K3Er2SbTe6 (#12)
functional: r2SCAN+rVV10
remark: 4f levels left out
energy above hull: 2 meV/atom
density: 5.36 g/cm³
formation energy with spin-orbit coupling: -1.280 eV/atom

W3Se2S4 (#156)
functional: r2SCAN+rVV10 and r2SCAN
mean longitudinal polar phonon: 33 meV

CoNiCu2 (I-4m2)
functional: MACE-MPA-0 (machine-learned potential)
remark: without LO-TO splitting
highest zone-center phonon: 244 cm-1

Os(10-10)/1L SnSe2 contact
functional: r2SCAN+rVV10
remark: the sheet didn't stay whole
unrelaxed work of separation: 5.61 J/m²
spacing: 1.65 Å
work function of the contact: 5.23 eV
change of vacuum level on adding the sheet: 0.155 eV

Tl3BiPu2Te6 (#12)
functional: r2SCAN+rVV10
mean Bader charge (Tl): 0.47 e
mean Bader charge (Bi): 0.86 e
mean Bader charge (Pu): 1.58 e
mean Bader charge (Te): -0.91 e

Na4AgF5 (#71), S_{F}, 2d (0.5, 0, 0.5), growth limit minimizing the defect's ΔHf
functional: r2SCAN with HSE06 band edges
remark: further charges may be stable
formation energy with Fermi level at valence band top (charge 0): 3.89 eV
formation energy with Fermi level at valence band top (charge -1): 5.85 eV

Sc4AsP2 (#63)
functional: r2SCAN
formation energy: -1.4 eV/atom

film of face-centered cubic Pt(110) on orthorhombic La3TaO7(001)
functional: r2SCAN+rVV10
remark: this method failed a lab check: work of separation
work of separation: 1.93 J/m²

Na2LiNp3S6 (#12)
functional: HSE06
calculated least direct gap: 1.65 eV

InP, (Si_{In} + Mg_{In}) complex
functional: HSE06
remark: shallow levels aren't counted
only stable charge: 0 e

V2Pt9Al (#123)
functional: r2SCAN + spin-orbit coupling
orbital moments (spins along c, V): 0.034 μB

TiSnO4 (#8)
functional: r2SCAN
elastic constant (C11): 350 GPa
elastic constant (C12): 95.6 GPa
elastic constant (C13): 149 GPa
elastic constant (C22): 443 GPa
elastic constant (C23): 107 GPa
elastic constant (C33): 351 GPa

Na2MnHfTe4 (#10)
functional: HSE06
calculated band gap: 0.7 eV

Ni3Te4 (#166), under 15 GPa pressure
functional: r2SCAN
calculated band gap: 0.0 eV

YOS (Cmce)
functional: r2SCAN
electrons per atom (filled shells, Y 4d): 1.3
band centre from the valence band top (filled shells, Y 4d): -4.43 eV
electrons per atom (filled shells, O 2p): 4.9
band centre from the valence band top (filled shells, O 2p): -4.08 eV
electrons per atom (filled shells, S 3p): 4.3
band centre from the valence band top (filled shells, S 3p): -3.89 eV

Y2Ni3CuAs4 (#115)
functional: r2SCAN
interband ε2 (0.5 eV): 53
interband ε2 (0.75 eV): 46
interband ε2 (1 eV): 28
interband ε2 (1.25 eV): 18
interband ε2 (1.5 eV): 16
interband ε2 (2 eV): 18

Ti4CoCu (#123), (110) biaxial strain, ε = +1%
functional: AM05
density of states within about 0.2 eV of the Fermi level: 0.687 states/eV per atom
spin polarisation near the Fermi level: -0.26 %
largest spin moment on one atom: 0.199 μB

CrRh5Zn2 (#139)
functional: r2SCAN
reflectance (450 nm): 69 %
reflectance (550 nm): 69 %
reflectance (633 nm): 69 %
reflectance (650 nm): 69 %

Hf2Co2Si (#65)
functional: r2SCAN
sizes of spin moments (with spin-orbit coupling, Co): 0.92 μB

Be2(BO3)(OH)·H2O (#1)
functional: r2SCAN+rVV10 and r2SCAN
remark: signs depend on the cell's orientation
piezoelectric stress coefficient (e31): 0.24 C/m²
piezoelectric stress coefficient (e32): 0.11 C/m²
piezoelectric stress coefficient (e33): 0.19 C/m²
piezoelectric stress coefficient (e34): 0.18 C/m²
piezoelectric stress coefficient (e35): -0.01 C/m²
piezoelectric stress coefficient (e36): -0.03 C/m²

La2Zn3Cd5 (#5)
functional: optB88-vdW
remark: doubtful: it includes the strain energy of another functional's geometry
formation energy: -0.2 eV/atom

Rb2HgIn2I6 (#2)
functional: r2SCAN+rVV10
energy above hull: 0.0 meV/atom
cohesive energy: 2.46 eV/atom
density: 4.99 g/cm³
formation energy with spin-orbit coupling: -0.958 eV/atom

ScAlGe (#139), (001) face, thickness t = 13.7 Å
functional: OFR2
surface energy: 1.0 J/m2

Ba2La2O5 (#62)
functional: r2SCAN
energy above hull: 70 meV/atom
cohesive energy: 6.12 eV/atom
density: 5.63 g/cm³